Simulation summary

Calculations on Hf₁₀PbSi (space group C2/m) with DFT (PBEsol) yield a lowest optical phonon at the zone centre (negative if imaginary) of 38.44 cm⁻¹.